LaAu2InO4 [C2/m] by optPBE-vdW => unit-cell volume (Z = 2) 283.7 Å³
CoNiSi$_4$ [#123] by RPBE => unit-cell volume 79.13 Å³, number of formula units Z 1
Fe$_7$Sn [#139] by r2SCAN => unit-cell volume 204.2 Å³, number of formula units Z 2
Ba3SrHf2Se4S4 [P1] by MACE-MPA-0 (machine-learned potential) => unit-cell volume 459.0 Å³, number of atoms in the cell 14
MgHgS2 [R-3m] by PET-MAD-S 1.6+D3(BJ) (machine-learned potential) => unit-cell volume (hexagonal axes) 283.3 Å³, number of formula units Z 3
Li$_2$Ga$_2$S$_3$Te [#5] by PBEsol+D3(BJ) => unit-cell volume 339.6 Å³, number of formula units Z 2
TcSi$_3$ [#64] by r2SCAN => unit-cell volume (Z = 8) 497.0 Å³, volume per atom 15.53 Å³
ReIr$_3$ [#194] by r2SCAN => unit-cell volume (Z = 2) 113.9 Å³
LiNi$_2$O$_4$ [#166] by r2SCAN+U => unit-cell volume (hexagonal axes) 392.3 Å³, number of atoms in the cell 42, volume per atom 9.340 Å³
CaLa$_2$InN [#123] by HSE06 => unit-cell volume 130.7 Å³, number of formula units Z 1
Rb$_2$SnO$_2$ [#19] by r2SCAN => unit-cell volume (20 atoms) 489.2 Å³
Y$_2$TaNbO$_8$ [#2] by PBE => unit-cell volume 160.3 Å³, number of formula units Z 1